1. PdCrO4 (Cmmm): PBEsol (remark: other calculations of this phase find no net moment) magnetic moment 1.45 μB/formula unit
2. GdRu2 (Fd-3m, #227): HSE06 (remark: not the ground state) total magnetic moment 0.21 μB per formula unit
3. PdPt5 (C2/m): r2SCAN (remark: the magnetic order is undecided) magnetic moment 1.21 μB per formula unit
4. TlNiInF6 (P312, #149): HSE06 magnetic moment per formula unit 2.00 μB
5. MnRuNiGa (F-43m, #216): HISS total spin moment 4.64 μB/formula unit
6. InOCl (P213, #198): HSEsol net moment 0.00 μB per formula unit
7. Y2RuZn3 (P21/m, #11): r2SCAN net moment 0.00 μB per formula unit
8. YWO4 (Cmmm, #65): r2SCAN+U magnetic moment per formula unit 0.00 μB